Computed values

CdSnSi2O6 (C2/c) by MACE-MPA-0 (machine-learned potential) -> volume of the unit cell (40 atoms) 533.9 Å³, volume per atom 13.35 Å³
cubic HfTc4Zr (F-43m, No. 216) by r2SCAN -> volume of the unit cell 404.4 Å³, number of formula units Z 4
La2Au4InGe3 (P-4m2) by r2SCAN -> volume of the unit cell 217.4 Å³, number of atoms in the cell 10, volume per atom 21.74 Å³
tetragonal F4NaY (P4/mmm, No. 123) by PET-MAD-S 1.6 (machine-learned potential) -> volume of the unit cell 78.51 Å³, number of atoms in the cell 6